Simulation summary

Q: What does the study of a defect in HSE06 (with r2SCAN+rVV10's lattice and size correction) give for Mg vacancy in Mg2SeS in R-3m?
A: The donor ionisation energy EC − ED calculated with HSE06 is 2.39 eV.

Q: What does the study of a defect in HSE06 (with r2SCAN's lattice and size correction) give for Cl_S in SrAl2S4 in Fddd?
A: The donor ionisation energy EC − ED calculated with HSE06 is 1.12 eV, the HSE06 defect acceptor level above the VBM is 3.70 eV and the HSE06 ionization energy of the deepest defect level, measured from the nearer band edge is 1.12 eV.

Q: What does the study of a defect in HSE06 (with r2SCAN+rVV10's lattice and size correction) give for H_i in MoSeCl in P-1?
A: The donor ionisation energy EC − ED calculated with HSE06 is 0.97 eV, the HSE06 defect acceptor level above the VBM is 0.77 eV, the HSE06 ionization energy of the deepest defect level, measured from the nearer band edge is 0.76 eV and the HSE06 formation energy of H_i⁺ at the VBM (H2 gas reference) is 1.64 eV.

Q: What does the study of a defect in HSE06 (with r2SCAN+rVV10's lattice and size correction) give for La_Na in CsNa2AuS2 in Pnnm?
A: The donor ionisation energy EC − ED calculated with HSE06 is 1.07 eV, the HSE06 defect acceptor level above the VBM is 3.04 eV and the HSE06 ionization energy of the deepest defect level, measured from the nearer band edge is 1.31 eV.